Calculated properties

Ta4WRu [Cmmm] by r2SCAN meta-GGA => √⟨v_F²⟩ 7.00 10⁵ m/s, ω_p,a 5.89 eV, plasma frequency ω_p along b 4.31 eV, plasma energy along the c direction 5.60 eV
Ag₄Cd₃Zn [P4/mmm, #123] by r2SCAN meta-GGA => √⟨v_F²⟩ 14.23 10⁵ m/s, ω_p,a 8.70 eV, plasma frequency ω_p along b 8.70 eV, plasma energy along the c direction 8.25 eV